With r2SCAN, we obtain for tetragonal ordered Mg0.5Zn0.5Au (I-4m2) a mean Bader charge (Mg) of 1.63 e, a mean Bader charge (Au) of -0.98 e and a mean Bader charge (Zn) of 0.33 e.
With SevenNet-l3i5 (machine-learned potential), we obtain for Mo2VSi3 (Amm2) a lowest optical phonon at the zone centre (negative if imaginary) of -49.30 cm⁻¹.